Calculated properties

* C5H11N3S in P2_1/c: r2SCAN+rVV10 nearest-neighbour H–N distance 1.02 Å, nearest-neighbour C–H distance 1.09 Å, nearest-neighbour C–N distance 1.34 Å, nearest-neighbour C–S distance 1.69 Å
* Ge3Sn3S4Se2 in C2/m: PET-MAD-S 1.6 (machine-learned potential) incompressibility 42 GPa
* amorphous Si88B12 oxynitride with 85% N: r2SCAN+rVV10 (remark: a learned potential made the glass) mass density 2.893 g/cm3, Young's modulus (Y) 224.265 GPa, ⟨CN_cation⟩ 3.884, average bond length d_avg 1.703 Å, ΔE_form -1.269 eV/atom
* Ti3GeN in Cmcm: DFT (r2SCAN) lowest principal value of ρe-ph at 300 K from r2SCAN with any correction for spin-orbit interaction 16.25 μΩ·cm
* Zn5SbO7F in Cm, start: HSE06: GW (G0W0 from HSE06) calculated bandgap energy 4.10 eV
* ordered In0.75Al0.25N in Cm: hybrid DFT (HSE06) calculated minimum direct band gap 1.47 eV, calculated band-gap energy (incl. SOC) 1.47 eV, ρ 6.31 g/cm3, energy relative to competing phases 126 meV per atom
* In5NP3As in Imm2: GFN1-xTB (tight binding) incompressibility 64 GPa
* SnGe2SiO8 in Immm: DFT (r2SCAN) lattice parameter a 5.832 Å, b-axis length 6.238 Å, lattice constant c 6.378 Å, ρ 6.011 g/cm3, average nearest-neighbor distance 1.846 Å
* LaSn2S4 in Cmcm: r2SCAN+rVV10 energy width ΔE of the hyperbolic window 0.07 eV, average interband dielectric loss factor ε″ over the 800–2500 nm band 3.9
* zinc-blende Si0.5Ge0.5, complex formed by silicon-site boron and a germanium-site vacancy, an ordered alloy: hybrid DFT (HSE06) (remark: B_Si–v_Ge(0) can rearrange into a lower defect; B_Si(-1) can rearrange into a lower defect; v_Ge(0) can rearrange into a lower defect) Eb for B_Si[1-] + V_Ge[0] + h⁺ -> (B_Si-V_Ge)[0] (energy released on pairing) 0.61 eV
* ThNF in R-3m, at 300 K: DFT (r2SCAN) lattice thermal conductivity (κl) along [100] 10 W/m-K, κL along b 10 W/m-K, κph ∥ c 4.7 W/m-K
* Ca3Al2N4 in C2/c, nitrogen-site vacancy, site 8f at 0.16 0.07 0.58: r2SCAN with HSE06 band edges (remark: further charges may be stable) (3+/2+) level relative to the valence band maximum 0.49 eV, (3+/2+) level's depth below the conduction band minimum 3.26 eV, (2+/1+) level relative to the valence band maximum 1.15 eV, (2+/1+) level's depth below the conduction band minimum 2.60 eV
* YAl3N4 in Cm, yttrium-site magnesium: r2SCAN with HSE06 band edges (remark: Its formation energy is below zero at every Fermi level, so either the crystal takes up this defect in bulk, or a competing phase that would limit it isn't listed) (1+/0) level relative to the valence band maximum 0.60 eV, (1+/0) level's depth below the conduction band minimum 3.11 eV, (0/1-) level relative to the valence band maximum 1.20 eV, (0/1-) level's depth below the conduction band minimum 2.51 eV
* P-4m2 AlInAs2(112) [zincblende (110)] on F-43m InAs(110), fit 2: r2SCAN+rVV10 ideal work of adhesion 1.49 J/m2, closest atomic contact across the interface 2.47 Å, potential energy step across the interfacial dipole layer 0.10 eV
* P-6m2 WC(10-10) on P-3m1 Ge2Sb2Te5(0001), fit 2: r2SCAN+rVV10 (remark: this method failed a lab check: work of separation) ideal work of separation (W_sep) 0.609 J/m2
* Ti5BSb3 in P6_3/mcm: DFT (r2SCAN) magnitude of the Sb quadrupole coupling constant 210 MHz, maximum antimony nuclear quadrupole resonance (NQR) frequency 59.4 MHz
* Hf2RhGe in P2_1/m: DFT (r2SCAN) DOS(EF) (with SOC) 0.74 per eV per atom
* ordered Hf0.25Zr0.75O2 in R-3m: DFT (r2SCAN) mean atomic volume 10.9 Å³ per atom
* HfNi2Si2 in I4/mmm, neutral hafnium-site vacancy, Hf-rich: DFT (r2SCAN) defect formation enthalpy ΔHf 3.99 eV
* Zr2PtS4Se2 in Cm: PET-MAD-S 1.6+D3(BJ) (machine-learned potential) (remark: without LO-TO splitting) top zone-centre optical mode 345 1/cm
* SrGa2As2 (20-21) surface in P6_3/mmc: DFT (r2SCAN) (remark: may be polar) surface energy γ 0.78 J/m2
* Sr3Ni2O6 in I4/mmm: r2SCAN+U ħω_p 1.65 eV, square root of the mean-square Fermi velocity 2.18 ×10⁵ m/s, ρλ 44.2 ×10⁻¹⁶ Ω m², minimum plasma energy ħω_p 0.01 eV, largest principal plasma frequency 2.03 eV, resistivity scaling figure of merit ρλ for the best axis 29.5 ×10⁻¹⁶ Ω m²
* RbAu2SbSe4 in I222: r2SCAN+rVV10 formation energy relative to the convex hull 63 meV per atom, atomization energy per atom 3.15 eV/atom, ρ 6.21 g/cm3, heat of formation with spin-orbit effects included -0.378 eV/atom
* RuNbO5 in P-1: r2SCAN+rVV10 ρ 5.73 g/cm3, energy relative to competing phases 49 meV per atom, atomization energy per atom 5.91 eV/atom
* Na3CrRh2Se6 in C2/m: DFT (r2SCAN) nearest-neighbour Rh–Se distance 2.52 Å, nearest-neighbour Cr–Se distance 2.56 Å, nearest-neighbour Na–Se distance 2.95 Å
* NbZn2 in P6/mmm: hybrid DFT (HSE06) wavenumber of the lowest-lying optical phonon at the Brillouin zone centre (negative if imaginary) 98.71 1/cm
* TiGeO4 in Cmmm, titanium antisite on the germanium site: hybrid DFT (HSE06) (1+/0) level relative to the valence band maximum 0.07 eV, (1+/0) level's depth below the conduction band minimum 2.82 eV
* SrCa4O5 in C2/m, O vacancy, site 2c at 0 0 0.5: r2SCAN with HSE06 band edges (remark: further charges may be stable) PL FWHM (300 K, electron capture, initial charge +2) 0.56 eV
* MgS in P4_2/mnm, +1% biaxial strain in the (110) plane: DFT (r2SCAN) strain perpendicular to the (110) plane -0.993 %
* Cs3LiPu2Br9 in P-3m1: r2SCAN+U calculated bandgap energy 0.00 eV
* MgCd2S3 in Imm2: DFT (r2SCAN) mean atomic volume 24.4 Å³ per atom
* tetragonal HfO2 (101)/rhombohedral RbNdO2 (0001) stack: r2SCAN+rVV10 ideal work of separation (W_sep) 0.27 J/m2, minimum distance across the interface d_min 3.19 Å, dipole potential step across the interface 0.54 eV